Calculated properties

With PBEsol+DMFT, we obtain for ordered Nb3In0.5Ga0.5 (Pm-3, No. 200) (+1.2% uniaxial strain along [111]) (remark: doubtful: the cells may differ in a second way, such as a distortion that only some of them made, so their differences needn't come from the stated change) an electronic heat capacity coefficient γ of 15.628 mJ/(mol K²). Calculations on LiBC (lithium borocarbide) (P63/mmc, No. 194) with first-order quasi-harmonic phonons in HSE06 (with r²SCAN's k-mesh correction) yield a Reuss bulk modulus at 300 K by HSE06 of 122.8 GPa, a mean linear thermal expansion from 300 to 1000 K by HSE06 of 12.4 10⁻⁶/K, a mean linear thermal expansion at 300 K by HSE06 of 9.4 10⁻⁶/K, a mean Grüneisen parameter at 300 K by HSE06 of 1.22, a heat capacity at constant pressure at 300 K by HSE06 of 39.9 J/(mol K) and a thermal pressure coefficient at 300 K by HSE06 of 3.49 MPa/K. With r²SCAN, we obtain for Mg5Sn2Ge2 (Cmce, No. 64) an energy above hull of 111 meV/atom, a cohesive energy of 2.70 eV/atom, a states at Fermi level of 0.17 per eV per atom, an unenhanced Sommerfeld coefficient of 3.51 mJ/(mol K²), a density of 4.29 g/cm³ and a formation energy with spin-orbit coupling of -0.166 eV/atom. With r²SCAN+rVV10, we obtain for Cs2CuAmBr6 (Fm-3m, No. 225) an energy above hull of 16 meV/atom, a cohesive energy of 3.38 eV/atom, a states at Fermi level of 0.40 per eV per atom, an unenhanced Sommerfeld coefficient of 9.5 mJ/(mol K²), a density of 5.28 g/cm³ and a formation energy with spin-orbit coupling of -1.663 eV/atom. Calculations on Ca3ZnIn3 (C2/m) with r²SCAN yield an energy above hull of 39 meV/atom, a cohesive energy of 2.63 eV/atom, a states at Fermi level of 0.53 per eV per atom, an unenhanced Sommerfeld coefficient of 8.75 mJ/(mol K²) and a density of 4.49 g/cm³. Calculations on Ba2SrCaAu (P4/mmm) with r²SCAN yield an energy above hull of 47 meV/atom, a cohesive energy of 2.61 eV/atom, a states at Fermi level of 0.72 per eV per atom, an unenhanced Sommerfeld coefficient of 8.45 mJ/(mol K²), a density of 3.99 g/cm³ and a formation energy with spin-orbit coupling of -0.335 eV/atom. Calculations on Ti4Ga2CN (P-3m1, No. 164) with PBEsol+DMFT yield an electronic heat capacity coefficient γ of 11.040 mJ/(mol K²). With PBEsol+DMFT, we obtain for Sc5RhGa4 (110) (P4/mmm, No. 123) (7.0 Å film) an electronic heat capacity coefficient γ of 25.83 mJ/(mol K²). With r²SCAN, we obtain for Zr2NiIr (Pmn21, No. 31) an energy above hull of 0.0 meV/atom, a cohesive energy of 6.52 eV/atom, a states at Fermi level of 0.84 per eV per atom, an unenhanced Sommerfeld coefficient of 7.92 mJ/(mol K²), a density of 10.2 g/cm³ and a formation energy with spin-orbit coupling of -0.729 eV/atom. Calculations on double perovskite Ba2ScSbO6 with r²SCAN yield a vibrational entropy (50 K) of 14 J/(mol K), a vibrational entropy (100 K) of 57 J/(mol K), a vibrational entropy (200 K) of 147 J/(mol K), a vibrational entropy (298 K) of 221 J/(mol K), a vibrational entropy (600 K) of 376 J/(mol K) and a vibrational entropy (1000 K) of 499 J/(mol K). Calculations on ordered Cu2In0.5Ga0.5 (F-43m, No. 216) with r²SCAN yield an energy above hull of 87 meV/atom, a cohesive energy of 3.47 eV/atom, a states at Fermi level of 0.23 per eV per atom, an unenhanced Sommerfeld coefficient of 1.65 mJ/(mol K²) and a density of 8.78 g/cm³. With r²SCAN+U, we obtain for MnB2O4 (C2/c, No. 15) a vibrational entropy (50 K) of 3.5 J/(mol K), a vibrational entropy (100 K) of 15.4 J/(mol K), a vibrational entropy (200 K) of 47.6 J/(mol K), a vibrational entropy (298 K) of 80.5 J/(mol K), a vibrational entropy (600 K) of 165.2 J/(mol K) and a vibrational entropy (1000 K) of 244.3 J/(mol K). Experiment gives Mg2Ge (Fm-3m) a standard entropy of 20.67 cal/(mol K) (298 K). With r²SCAN, we obtain for antifluorite magnesium germanide (Mg2Ge) (Fm-3m, No. 225) a vibrational entropy (50 K) of 5.1 J/(mol K), a vibrational entropy (100 K) of 23.7 J/(mol K), a vibrational entropy (200 K) of 60.3 J/(mol K), a vibrational entropy (298 K) of 86.7 J/(mol K), a vibrational entropy (600 K) of 136.8 J/(mol K) and a vibrational entropy (1000 K) of 174.6 J/(mol K). Calculations on Ca2CuSn3 (Pmm2, No. 25) with r²SCAN yield an energy above hull of 81 meV/atom, a cohesive energy of 3.42 eV/atom, a states at Fermi level of 0.29 per eV per atom, an unenhanced Sommerfeld coefficient of 4.08 mJ/(mol K²), a density of 5.11 g/cm³ and a formation energy with spin-orbit coupling of -0.450 eV/atom. With r²SCAN, we obtain for Hf5Fe4Co (P4/mmm, No. 123) an energy above hull of 51 meV/atom, a cohesive energy of 5.71 eV/atom, a states at Fermi level of 0.37 per eV per atom, an unenhanced Sommerfeld coefficient of 8.8 mJ/(mol K²), a density of 12.57 g/cm³ and a formation energy with spin-orbit coupling of -0.198 eV/atom. Calculations on post-spinel NaRu2O4 with r²SCAN yield an energy above hull of 6 meV/atom, a cohesive energy of 4.87 eV/atom, a states at Fermi level of 0.28 per eV per atom, an unenhanced Sommerfeld coefficient of 4.62 mJ/(mol K²) and a density of 6.46 g/cm³.